{"compound": "HfZrRuCo", "space_group": "F-43m", "method": "PBEsol+DMFT", "Sommerfeld coefficient γ [mJ/(mol K²)]": 17.236}
{"compound": "BaNiIr2", "space_group": "R3m, No. 160", "method": "r2SCAN", "energy above the convex hull [meV/atom]": 65, "cohesive energy (E_coh) [eV atom⁻¹]": 5.44, "electronic density of states at the Fermi level N(EF) [per eV per atom]": 0.65, "bare linear specific-heat coefficient γb [mJ/(mol K²)]": 6.12, "ρ_calc [g/cm3]": 10.65, "formation energy with SOC [eV atom⁻¹]": -0.211}
{"compound": "cubic BN", "method": "harmonic phonons in HSE06 (as a correction to r2SCAN's)", "ω_upper/ω_lower of the lowest phonon gap (HSE06, 1 if none)": 1, "HSE06 zero-point energy [meV/atom]": 162.9, "S_vib (298 K, HSE06) [J/(mol K)]": 6.2, "CV (298 K, harmonic, HSE06) [J/(mol K)]": 15.2, "lab value": "heat capacity = 16 J/(mol K) (zincblende); BN (phase not stated): standard entropy = 14.8 J/(mol K) (298 K)"}
{"compound": "Mg2Pt3Sb", "space_group": "R-3m, No. 166", "method": "r2SCAN", "energy above the convex hull [meV/atom]": 180, "cohesive energy (E_coh) [eV atom⁻¹]": 4.42, "electronic density of states at the Fermi level N(EF) [per eV per atom]": 0.37, "bare linear specific-heat coefficient γb [mJ/(mol K²)]": 5.28, "ρ_calc [g/cm3]": 11.53, "formation energy with SOC [eV atom⁻¹]": -0.554}
{"compound": "Ca2Ag3Al5", "space_group": "Ibam, No. 72", "method": "r2SCAN", "energy above the convex hull [meV/atom]": 44, "cohesive energy (E_coh) [eV atom⁻¹]": 3.34, "electronic density of states at the Fermi level N(EF) [per eV per atom]": 0.41, "bare linear specific-heat coefficient γb [mJ/(mol K²)]": 9.6, "ρ_calc [g/cm3]": 4.35}
{"compound": "Ti8Nb2CrSb5", "space_group": "I422, No. 97", "method": "r2SCAN", "energy above the convex hull [meV/atom]": 49, "cohesive energy (E_coh) [eV atom⁻¹]": 4.61, "electronic density of states at the Fermi level N(EF) [per eV per atom]": 0.81, "bare linear specific-heat coefficient γb [mJ/(mol K²)]": 30.4, "ρ_calc [g/cm3]": 6.96, "formation energy with SOC [eV atom⁻¹]": -0.449}
{"compound": "InGa2Bi2", "space_group": "P4/mbm, No. 127", "method": "r2SCAN+rVV10", "energy above the convex hull [meV/atom]": 174, "cohesive energy (E_coh) [eV atom⁻¹]": 2.60, "electronic density of states at the Fermi level N(EF) [per eV per atom]": 0.40, "bare linear specific-heat coefficient γb [mJ/(mol K²)]": 4.65, "ρ_calc [g/cm3]": 8.74, "formation energy with SOC [eV atom⁻¹]": 0.161}
{"compound": "alpha-Hg3S2Cl2", "space_group": "I213", "method": "r2SCAN+rVV10", "constant-volume heat capacity at 50 K [J/(mol K)]": 81.9, "constant-volume heat capacity at 100 K [J/(mol K)]": 122.5, "constant-volume heat capacity at 200 K [J/(mol K)]": 155.4, "constant-volume heat capacity at 298 K [J/(mol K)]": 165.2, "constant-volume heat capacity at 600 K [J/(mol K)]": 172.2, "constant-volume heat capacity at 1000 K [J/(mol K)]": 173.6}
{"compound": "Ba2AuZn6Ga", "space_group": "C2/m, No. 12", "method": "r2SCAN", "energy above the convex hull [meV/atom]": 99, "cohesive energy (E_coh) [eV atom⁻¹]": 2.21, "electronic density of states at the Fermi level N(EF) [per eV per atom]": 0.40, "bare linear specific-heat coefficient γb [mJ/(mol K²)]": 9.3, "ρ_calc [g/cm3]": 6.81, "formation energy with SOC [eV atom⁻¹]": -0.304}
{"compound": "V2Ni4Pt3", "space_group": "P-1, No. 2", "method": "r2SCAN", "energy above the convex hull [meV/atom]": 81, "cohesive energy (E_coh) [eV atom⁻¹]": 5.31, "electronic density of states at the Fermi level N(EF) [per eV per atom]": 1.01, "bare linear specific-heat coefficient γb [mJ/(mol K²)]": 21.51, "ρ_calc [g/cm3]": 13.46, "formation energy with SOC [eV atom⁻¹]": -0.309}
{"compound": "La2Ni3PtGe4", "space_group": "P-4m2, No. 115", "method": "r2SCAN", "energy above the convex hull [meV/atom]": 3, "cohesive energy (E_coh) [eV atom⁻¹]": 5.09, "electronic density of states at the Fermi level N(EF) [per eV per atom]": 0.54, "bare linear specific-heat coefficient γb [mJ/(mol K²)]": 12.7, "ρ_calc [g/cm3]": 8.87, "formation energy with SOC [eV atom⁻¹]": -0.782}
{"compound": "NiAl5", "space_group": "C2/m, No. 12", "method": "PET-OMAD-S (machine-learned potential)", "min. optical phonon freq. at Γ (imag. as negative) [1/cm]": 109.3, "direction-averaged CLTE at room temperature [10⁻⁶/K]": 21.59, "Grüneisen γ(300 K)": 2.704, "heat capacity at constant pressure (300 K) [J/(mol K)]": 142.14, "S at 298.15 K [J/(mol K)]": 166.08}